Na2PtI6 [R-3], -1.5% uniaxial strain along [11-20] by HSE06+D3(BJ) → calculated Eg 1.63 eV
chalcopyrite cadmium silicon diarsenide, +2% strain applied along the [001] axis by DFT (PBEsol) → calculated Eg 0.60 eV [lab value: unstrained CdSiAs2 (chalcopyrite, I-42d): band gap = 1.6 eV (298 K)]